Simulation summary

When Bi vacancy in Sr2MgBiSb (Cmc21) (in the growth that favours it most) is calculated with r2SCAN+rVV10 with HSE06 band edges, the formation energy with the Fermi level at midgap is 1.23 eV.
We ran r2SCAN with HSE06 band edges on O-site N (N_O) in Ca6SnO8 (Fm-3m, cubic) (Wyckoff 24e, fractional coordinates (0.22, 0, 0), defect formation energy minimized over allowed chemical potentials) and found that its formation energy with the Fermi level at midgap is 3.39 eV.
We ran r2SCAN+rVV10 with HSE06 band edges on Se-site As (As_Se) in Al2Se3 (Cc, monoclinic) (4a site at x = 0.16, y = 0.08, z = 0.38, growth conditions giving the lowest defect formation energy) and found that its formation energy with the Fermi level at midgap is 0.65 eV.
We ran r2SCAN with HSE06 band edges on Zn-site Al (Al_Zn) in BaZnP2O7 (P-1, triclinic) (under the most favorable growth conditions for the defect) and found that its formation energy with the Fermi level at midgap is 0.12 eV.